First-principles data

compound, space group, functional, result
MgPdAuIn, F-43m, r2SCAN, cell volume V 279.8 Å³; number of atoms in the cell 16
CdSnF6, P4/mmm, PBEsol, cell volume V (8 atoms) 152.5 Å³; volume per atom 19.06 Å³
Hg4S3Te, No. 31, HISS, cell volume V 439.6 Å³; number of atoms in the cell 16
MgPbAs2 (magnesium lead arsenide), No. 156, PET-OMAD-S (machine-learned potential), cell volume V 115.6 Å³; number of formula units Z 1; volume per atom 28.91 Å³
MoSi5Ge6, P3m1, r2SCAN, cell volume V 258.2 Å³; number of atoms in the cell 12
BeLa2Sb2Se, No. 187, PET-OMat-S (machine-learned potential), cell volume V (6 atoms) 218.5 Å³
HfMo3Cr2N6 (hafnium molybdenum chromium nitride), No. 156, MACE-MPA-0 (machine-learned potential), cell volume V (12 atoms) 118.5 Å³; volume per atom 9.874 Å³
FrLiZnTeSe, No. 20, r²SCAN+SOC, cell volume V (20 atoms) 596.2 Å³
rhombohedral BiAlO3, R3c, r²SCAN+D4, cell volume V (hexagonal axes) 330.3 Å³; number of atoms in the cell 30
defect chalcopyrite CdGa2Te4, -, r²SCAN+rVV10, cell volume V (14 atoms) 449.7 Å³
Mg5In, P-62m, LDA, cell volume V 129.1 Å³; number of formula units Z 1; volume per atom 21.51 Å³
Ca3P3N7, No. 13, r2SCAN, cell volume V 321.1 Å³; number of formula units Z 2
GaAlSb2 (gallium aluminum antimonide), No. 8, PBE, cell volume V 719.9 Å³; number of formula units Z 6
Ca3La2Ag3InF18, No. 143, PBE0, cell volume V (27 atoms) 363.7 Å³
CdZn3S4 (cadmium zinc sulfide), No. 115, PBEsol, cell volume V 163.8 Å³; number of formula units Z 1
intermetallic Pd3CuIn2, No. 164, PBEsol, cell volume V 94.44 Å³; number of formula units Z 1
SnClI, No. 62, r²SCAN+rVV10, cell volume V 379.1 Å³; number of atoms in the cell 12
Rb4Ca3F10 (rubidium calcium fluoride), No. 139, r2SCAN, cell volume V (Z = 2) 626.3 Å³
TlCu2O4, C2/c, r2SCAN, cell volume V (28 atoms) 306.0 Å³; volume per atom 10.93 Å³
Ca4SbTe2Cl, No. 139, r2SCAN, cell volume V (16 atoms) 500.0 Å³
intermetallic Rh3IrPt4, No. 139, r2SCAN, cell volume V 232.8 Å³; number of atoms in the cell 16; volume per atom 14.55 Å³
layered LiTiS2, P-3m1, PBE, cell volume V 63.57 Å³; number of formula units Z 1; volume per atom 15.89 Å³
MgSb2Te4, R-3m, r²SCAN+rVV10, cell volume V (hexagonal axes) 654.6 Å³; number of formula units Z 3; volume per atom 31.17 Å³
WMoS4 (tungsten molybdenum sulfide), No. 187, r²SCAN+D3(BJ), cell volume V 107.6 Å³; number of formula units Z 1; volume per atom 17.93 Å³
CuNb5, Cmmm, PBEsol, cell volume V (Z = 2) 200.7 Å³; volume per atom 16.73 Å³
rock-salt MgSe, Fm-3m, r2SCAN, cell volume V 163.8 Å³; number of formula units Z 4; volume per atom 20.48 Å³
KIn2F7 (potassium indium fluoride), No. 65, PET-MAD-S 1.6 (machine-learned potential), cell volume V 299.2 Å³; number of formula units Z 2
AuInGeSe4, No. 82, WC, cell volume V 359.2 Å³; number of formula units Z 2
Li4MgN2 (lithium magnesium nitride), No. 160, r2SCAN, cell volume V (hexagonal axes) 386.8 Å³; number of atoms in the cell 42
HgBe4Te5 (mercury beryllium telluride), No. 119, SevenNet-l3i5 (machine-learned potential), cell volume V (20 atoms) 505.5 Å³
Ti2CrWC4 (titanium chromium tungsten carbide), No. 166, PBEsol, "cell volume V (hexagonal axes, 24 atoms) 228.1 Å³"
intermetallic GdIr, No. 63, r2SCAN, cell volume V 175.2 Å³; number of atoms in the cell 8